Computed values

Calculations on Hf3 O8 Sr2 (#12) with DFT-r2SCAN yield a thermal expansion contribution to the band gap temperature coefficient at 300 K of 0.00 meV/K, a band gap shift due to zero-point lattice expansion of -1 meV and a thermal expansion contribution to the band gap renormalization at 300 K (including zero-point expansion) of 0.00 meV.

With DFT-r2SCAN, we obtain for C2 Na2 Pd1 (#164) a thermal expansion contribution to the band gap temperature coefficient at 300 K of -0.06 meV/K, a band gap shift due to zero-point lattice expansion of 2 meV and a thermal expansion contribution to the band gap renormalization at 300 K (including zero-point expansion) of -11 meV.

Calculations on Cu2 Hg1 S4 Si1 (#121) with DFT-r2SCAN yield a slope of E_g(T) at T = 300 K of -0.31 meV/K, an energy gap shift due to zero-point motion of -86 meV, a band gap renormalization at 300 K of -146 meV, a ΔE_g (0 K → 300 K) of -60 meV and an average electronic dielectric constant of 8.30.

Experimentally, MgSe (Fm-3m) has an electronic permittivity of 5.9 (rock salt). Calculations on rocksalt MgSe with DFT-r2SCAN yield a slope of E_g(T) at T = 300 K of -0.46 meV/K, an energy gap shift due to zero-point motion of -149 meV, a band gap renormalization at 300 K of -231 meV, a ΔE_g (0 K → 300 K) of -82 meV and an average electronic dielectric constant of 5.80.